At the rev-vdW-DF2 level, Ti$_{2}$SnSe$_{6}$ (P$\bar{3}$1m) shows a unit cell volume of 209.1 Å³ and a number of formula units Z of 1.
At the DFT-r2SCAN level, Sr$_{2}$RhF$_{7}$ (P2$_{1}$/c) shows a unit cell volume of 555.6 Å³ and a number of formula units Z of 4.
At the PBEsol+D3 level, cesium hexaiodostannate double perovskite shows a unit cell volume of 1471 Å³ and a number of formula units Z of 4.
At the optPBE-vdW level, BaZnBiH (P3m1) shows a unit cell volume of 101.3 Å³ and a number of formula units Z of 1.
At the TM level, W$_{4}$ZnGeC$_{2}$ (P$\bar{6}$m2) shows a unit cell volume of 104.8 Å³, a number of atoms in the cell of 8 and a volume per atom of 13.10 Å³.
At the DFT-PBEsol level, Ta$_{2}$ZnC (P6$_{3}$/mmc) shows a unit cell volume (Z = 2) of 112.2 Å³ and a volume per atom of 14.02 Å³.
According to MACE-MPA-0+D3(BJ) (machine-learned potential), Ga$_{2}$Se$_{3}$S$_{2}$ (Cm) has a unit cell volume of 329.4 Å³ and a number of formula units Z of 2.
According to DFT-r2SCAN, Ni$_{8}$Pt$_{2}$Cu (C2/m) has a unit cell volume of 255.4 Å³ and a number of formula units Z of 2.
According to DFT-r2SCAN, In$_{4}$AsP$_{3}$ (P$\bar{4}$3m) has a unit cell volume of 211.3 Å³ and a number of atoms in the cell of 8.
At the vdW-DF-cx level, α-RbN3 (I4/mcm) shows a unit cell volume (16 atoms) of 297.4 Å³ and a volume per atom of 18.59 Å³.
According to r2SCAN+rVV10, Mo$_{4}$S$_{8}$I (P2/m) has a unit cell volume of 274.9 Å³ and a number of formula units Z of 1.
According to DFT-PBEsol, La2In9Ga3 (Cm) has a unit cell volume of 689.6 Å³ and a number of atoms in the cell of 28.
According to r2SCAN+U, spinel cobalt rhodite has a unit cell volume (56 atoms) of 619.9 Å³ and a volume per atom of 11.07 Å³.
According to DFT (LDA), TiMo$_{2}$S$_{4}$ (C2/m) has a unit cell volume of 217.6 Å³, a number of atoms in the cell of 14 and a volume per atom of 15.54 Å³.
According to LAK, B19 TiPt has a unit cell volume (4 atoms) of 63.27 Å³ and a volume per atom of 15.82 Å³.
According to PET-OMAD-S (machine-learned potential), Na$_{2}$MgZnAs$_{2}$ (P$\bar{4}$m2) has a unit cell volume of 127.2 Å³ and a number of formula units Z of 1.
According to rigid-ion Morse (force field), Ba$_{2}$ZrTiO$_{6}$ (Fm$\bar{3}$m) has a unit cell volume (40 atoms) of 548.4 Å³.
According to DFT-PBE, Co$_{2}$NiSi$_{6}$ (P$\bar{3}$m1) has a unit cell volume (Z = 1) of 116.3 Å³ and a volume per atom of 12.93 Å³.
At the vdW-DF3-opt2 level, MoBr3 (Pmmn) shows a unit cell volume (Z = 4) of 445.0 Å³.
According to DFT-r2SCAN, TiAg$_{3}$ (P4/nmm) has a unit cell volume (8 atoms) of 137.7 Å³ and a volume per atom of 17.21 Å³.
At the r2SCAN+rVV10 level, RhCl4F6 (P21/c) shows a unit cell volume of 367.6 Å³ and a number of formula units Z of 2.
At the DFT-r2SCAN level, Sc$_{8}$CuSe$_{3}$ (Pm) shows a unit cell volume of 741.6 Å³ and a number of formula units Z of 3.
According to MS2, SrSnSSe (P4/mmm) has a unit cell volume of 109.9 Å³ and a number of formula units Z of 1.
According to HSE06+D3, B3N3H2 (Pm) has a unit cell volume of 71.52 Å³ and a number of atoms in the cell of 8.
According to DFT-r2SCAN, yttrium fluoride (P$\bar{3}$c1) has a unit cell volume of 275.5 Å³ and a number of atoms in the cell of 24.
At the r2SCAN+D4 level, Na2ZnGe2S6 (Cc) shows a unit cell volume (Z = 4) of 1004 Å³.
At the MACE-MPA-0 (machine-learned potential) level, KAgReBrCl$_{5}$ (P1) shows a unit cell volume of 283.6 Å³, a number of formula units Z of 1 and a volume per atom of 31.52 Å³.
According to Stillinger-Weber (force field), Hg$_{2}$Zn$_{3}$TeS$_{2}$Se$_{2}$ (Pm) has a unit cell volume of 491.5 Å³ and a number of atoms in the cell of 20.
At the DFT-r2SCAN level, Cu$_{2}$TlBSe$_{4}$ (Ama2) shows a unit cell volume (32 atoms) of 676.8 Å³ and a volume per atom of 21.15 Å³.
At the DFT-PBEsol level, Hf$_{4}$TiW (Amm2) shows a unit cell volume (12 atoms) of 236.5 Å³.
At the DFT-r2SCAN level, Ca$_{4}$AgZn (P4/mmm) shows a unit cell volume (Z = 1) of 183.1 Å³.
At the PET-MAD-S 1.6 (machine-learned potential) level, paraelectric LiNbO3 (R-3c) shows a unit cell volume (hexagonal axes, Z = 6) of 318.2 Å³.